First-principles data

AgSbS2 [Pnma], at 300 K by r2SCAN+rVV10 → median group velocity of heat-carrying phonons along the direction of highest thermal conductivity 1.3 km s⁻¹, κ-weighted median phonon lifetime for transport along the most conductive direction 3.2 ps
titania [Pmmn, no. 59] by r2SCAN → formation enthalpy -3.26 eV/atom [expt.: TiO2 (phase not stated): formation enthalpy -944.7 kJ/mol (298 K)]
SnV₃O₈ [P1, no. 1] by PBEsol+U (remark: signs depend on the cell's orientation) → e11 component of the piezoelectric stress tensor 0.71 C/m², e12 component of the piezoelectric stress tensor 1.10 C/m², e13 component of the piezoelectric stress tensor 1.09 C/m², e14 component of the piezoelectric stress tensor -0.11 C/m², e15 component of the piezoelectric stress tensor -0.87 C/m², e16 component of the piezoelectric stress tensor 0.23 C/m²
1T-platinum(IV) sulfide, conduction electrons by HSE06 + spin-orbit coupling → maximum PF/τ at 300 K with a Seebeck coefficient of at least 100 μV/K in magnitude 49 ×10¹⁰ W/(m K² s)